DFT results

VMnSi (space group P-62m, no. 189) by DFT-r2SCAN => net moment per formula unit 0.00 μB